r²SCAN+rVV10 predicts that cubic TaC(100) on an enargite-type Cu3PSe4(010) substrate (remark: this method failed a lab check: work of separation) has a work per unit area to separate the interface into two free surfaces of 1.12 J/m².

r²SCAN+rVV10 predicts that TiBaSe3 (P63/mmc) has a N(EF) of 0.22 per eV per atom.

r²SCAN+rVV10 predicts that La4SbTeS2 (Imma) has a calculated band gap including spin-orbit coupling of 0.00 eV.

HSE06+SOC predicts that electron transport in SnZnCu2Se3S (P1) has a peak relaxation-time-normalized power factor at 300 K of 3.7 ×10¹⁰ W/(m K² s), a peak relaxation-time-normalized power factor at 600 K of 12 ×10¹⁰ W/(m K² s) and a peak relaxation-time-normalized power factor at 900 K of 22 ×10¹⁰ W/(m K² s).

r²SCAN+rVV10 predicts that Sn(100) on SrO(110) (rock salt structure) (remark: this method failed a lab check: a work of adhesion's change between two substrates) has a reversible work per unit area to separate the interface into two free surfaces of 1.19 J/m², a metal–substrate work of adhesion Wa (not exceeding 2σ_metal) of 1.19 J/m² and a θc of 0 deg.

r²SCAN+rVV10 predicts that Ga2SrSe4 (Cccm) (temp. 600 K) has an upper cut-off frequency enclosing 50% of the integrated spectral thermal conductivity κ(ω) of 39 cm^-1 and an upper cut-off frequency enclosing 90% of the integrated spectral thermal conductivity κ(ω) of 116 cm^-1.

GGA-PBEsol gives Si substituting for Bi (Si_Bi) in Bi4Pt3Ce3 (I-43d) (on 1 of 16 sublattice sites) a calculated electronic gap between occupied and empty levels of 0.071 eV.

r2SCAN meta-GGA gives TcK4O5 (I4) a size of the Tc NMR quadrupolar coupling CQ of 106 MHz and a highest pure quadrupole resonance frequency of technetium of 17.7 MHz.